When tetragonal Li3VS4 (#121) is calculated with r²SCAN+rVV10, the unit cell volume (16 atoms) is 323.2 Å³.

When tetragonal LuBiO4 (#88) is calculated with BEEF-vdW, the volume of the conventional unit cell is 321.2 Å³ and the number of formula units Z is 4.

We ran PBEsol on monoclinic GeSnO4 (#5) and found that its volume of the unit cell is 479.5 Å³ and its number of formula units Z is 4.

When monoclinic Mg4GeSe3S2 (#8) is calculated with r2SCAN, the unit-cell volume (20 atoms) is 397.2 Å³.

When monoclinic NaMgCuSe2 (#13) is calculated with MACE-MPA-0 (machine-learned potential), the unit cell volume (Z = 2) is 247.4 Å³.

When trigonal In2GaAl3N6 (#156) is calculated with PET-OMat-S (machine-learned potential), the volume of the conventional unit cell is 150.5 Å³ and the number of atoms in the cell is 12.

When CsCaHF2 (P4/mmm) is calculated with LDA, the conventional cell volume is 86.48 Å³ and the number of formula units Z is 1.

We ran r2SCAN on trigonal CaNi3P2 (#164) and found that its volume of the conventional unit cell (6 atoms) is 83.70 Å³.